{"formula": "rhombohedral anhydrous magnesium chloride (MgCl2)", "sg": "R-3m, no. 166", "xc": "HSE06+D3", "magnetic moment [μB/formula unit]": 0.00}
{"formula": "C2F4", "sg": "P21/c", "xc": "r²SCAN+rVV10", "total magnetic moment [μB/formula unit]": 0.00}
{"formula": "PtGaAlO5", "sg": "C2/m", "xc": "r2SCAN", "net moment [μB/formula unit]": 0.00}
{"formula": "rhombohedral SbB3S6", "sg": "R3, no. 146", "xc": "r²SCAN+rVV10", "net magnetic moment [μB per formula unit]": 0.00}
{"formula": "cubic Li3Ga3(BO3)4", "sg": "I-43d, no. 220", "xc": "r2SCAN", "net magnetic moment [μB per formula unit]": 0.00}
{"formula": "tetragonal Zr2Pd", "sg": "I4/mcm, no. 140", "xc": "r2SCAN", "total magnetic moment [μB/formula unit]": 0.00}
{"formula": "tetragonal erbium vanadate (ErVO4)", "sg": "I4_1/a, no. 88", "xc": "r2SCAN", "remark": "4f moments left out", "total magnetic moment [μB/formula unit]": 0.00}
{"formula": "orthorhombic caesium triborate (CsB3O5)", "sg": "Fdd2, no. 43", "xc": "PBE", "total spin moment [μB per formula unit]": 0.00}
{"formula": "LiBC2", "sg": "Cmmm", "xc": "r2SCAN", "net moment [μB/formula unit]": 0.00}
{"formula": "orthorhombic LuCoGe3", "sg": "Cmmm, no. 65", "xc": "r2SCAN", "total spin moment per formula unit [μB]": 0.00}
{"formula": "monoclinic Cd2MnZnS4", "sg": "Cm, no. 8", "xc": "PBE", "remark": "another spin order may be lower", "total magnetic moment [μB/formula unit]": 5.00}
{"formula": "cubic K4GdNp3O12", "sg": "Im-3m, no. 229", "xc": "r2SCAN", "magnetic moment per formula unit [μB]": 0.00}